Cs2LiAlCl6 in Fm-3m by time-dependent LDA => energy loss at the strongest EEL peak by time-dependent density functional theory 21.8 eV
Nb2CAs MAX phase in P6_3/mmc by MACE-MPA-0 (machine-learned potential) => average volume per atom 14.6 Å³ per atom